Computed values

[PET-MAD-S 1.6 (machine-learned potential)] Ir2ZnAl [P4/mmm], neutral Al-on-Zn antisite, 32-atom cell, from the pure elements: defect formation enthalpy ΔH_f = -1.83 eV
[PBEsol] B3 Cd5 Cl1 O9 [Cm], neutral cadmium interstitial, relative to the pure elements, supercell of 36 atoms: defect formation enthalpy ΔH_f = 3.52 eV
[r2SCAN] Fe4 Ta1 Zn1 [F-43m], neutral nitrogen interstitial, relative to the pure elements, supercell of 24 atoms: defect formation enthalpy ΔH_f = 1.17 eV
[r2SCAN] Cl5 Cs2 Tl1 [I4mm], neutral vacant chlorine site (1-fold site), relative to the pure elements, supercell of 32 atoms: defect formation enthalpy ΔH_f = 1.78 eV
[r2SCAN] Ga1 Pd1 Y1 [Pnma], neutral vacant palladium site, palladium-rich environment: defect formation enthalpy ΔH_f = 2.50 eV
[r²SCAN+U] Cr1 O6 Sc1 Sr3 [R-3c], neutral vacant oxygen site, oxygen-rich environment: defect formation enthalpy ΔH_f = 6.38 eV
[r2SCAN] Gd4Zr3O12 [P-1], neutral Zr vacancy, site 2i at 0.15 0.6 0.33, Zr-rich: defect formation enthalpy ΔH_f = 15.34 eV
[PBEsol] Mg12AuIn3 [P4/mmm], neutral Mg vacancy (site 5 of 5), 32-atom cell, from the pure elements: defect formation enthalpy ΔH_f = 0.78 eV
[r2SCAN] Co3RhSn4 [P-62m], neutral Sn vacancy, Sn-rich: defect formation enthalpy ΔH_f = 1.75 eV
[PBEsol] Ge2 La5 Te1 [Fmmm], neutral tellurium interstitial, relative to the pure elements, supercell of 32 atoms: defect formation enthalpy ΔH_f = -0.71 eV
[r2SCAN] Pd12Sn3Bi [P4/mmm], neutral Pd-on-Sn antisite (site 2 of 2), 32-atom cell, from the pure elements: defect formation enthalpy ΔH_f = 1.86 eV
[HSE06] TiSn3S7Se [R3m], neutral S vacancy (site 1 of 3), 24-atom cell, from the pure elements (remark: doubtful: it includes the strain energy of another functional's geometry): defect formation enthalpy ΔH_f = 1.13 eV
[r2SCAN] N4 Ta1 Ti4 [I4/m], neutral vacant nitrogen site, relative to the pure elements, supercell of 36 atoms: defect formation enthalpy ΔH_f = 3.65 eV
[r²SCAN+D3(BJ)-ATM] copper antimony disulfide [P-1], neutral vacant antimony site, relative to the pure elements, supercell of 32 atoms: defect formation enthalpy ΔH_f = 1.49 eV
[HSE06] Cu2 Nb1 [P63/mmc], neutral copper on the niobium site, Cu-rich environment, 36 atoms per supercell (remark: doubtful: it includes the strain energy of another functional's geometry): defect formation enthalpy ΔH_f = 0.04 eV
[PET-OMat-S (machine-learned potential)] Sn3GeSi8 [P3m1], neutral Sn vacancy (next to 3 Ge and 1 Sn), 48-atom cell, from the pure elements: defect formation enthalpy ΔH_f = 1.15 eV
[r²SCAN-L] ZrWO4 [I41/amd], neutral Zr-on-W antisite, 24-atom cell, from the pure elements (remark: doubtful: it includes the strain energy of another functional's geometry): defect formation enthalpy ΔH_f = -6.00 eV
[HSE06] Ga5AlN6 [Pm], neutral Ga vacancy (site 1 of 5), 24-atom cell, from the pure elements: defect formation enthalpy ΔH_f = 7.47 eV
[LDA] Cd5 Hg1 Se1 Te5 [P3m1], neutral vacant cadmium site (site 4 of 5), relative to the pure elements, supercell of 36 atoms (remark: doubtful: it includes the strain energy of another functional's geometry): defect formation enthalpy ΔH_f = 2.66 eV
[PET-OMAD-S (machine-learned potential)] Au1 Cu14 Zn1 [Amm2], neutral vacant copper site (site 1 of 7), relative to the pure elements, supercell of 48 atoms: defect formation enthalpy ΔH_f = 1.22 eV
[HSE06] Y2ZnAl [Fm-3m], neutral Y vacancy, 32-atom cell, from the pure elements (remark: doubtful: it includes the strain energy of another functional's geometry): defect formation enthalpy ΔH_f = 2.55 eV
[PET-MAD-S 1.6 (machine-learned potential)] ZrTa3Al2C2 [P3m1], neutral Ta-on-Al antisite (next to 6 Al and 6 Ta), 32-atom cell, from the pure elements: defect formation enthalpy ΔH_f = 1.05 eV
[r²SCAN+U] Ag3 Li1 O8 W2 [Pnnm], neutral vacant oxygen site, oxygen-rich environment: defect formation enthalpy ΔH_f = 3.93 eV
[HSE06] KMgAuSe2 [P2/c], neutral Mg vacancy, 30-atom cell, from the pure elements (remark: doubtful: it includes the strain energy of another functional's geometry): defect formation enthalpy ΔH_f = 4.09 eV
[PET-OMAD-S (machine-learned potential)] C3 Ge7 Si2 [Cm], neutral vacant germanium site (site 1 of 7), relative to the pure elements, supercell of 36 atoms: defect formation enthalpy ΔH_f = 0.84 eV
[r2SCAN] Co1 Ni3 Si8 [Pm-3m], neutral vacant nickel site, nickel-rich environment: defect formation enthalpy ΔH_f = 2.84 eV